Task: estimate the r2SCAN result for tetragonal Ca2RhAu [P4/mmm].
Answer: average QTAIM charge of Ca 1.32 e, average QTAIM charge of Rh -1.48 e and average QTAIM charge of Au -1.16 e